Computed values

Task: estimate the PBE result for C15 TaCo$_{2}$ [Fd$\bar{3}$m].
Answer: unit-cell volume 303.4 Å³ and number of formula units Z 8

Q: What does PET-OMat-S (machine-learned potential) give for Ge$_{3}$P$_{4}$ [Fd$\bar{3}$m]?
A: The unit-cell volume is 1108 Å³, the number of formula units Z is 8 and the volume per atom is 19.78 Å³.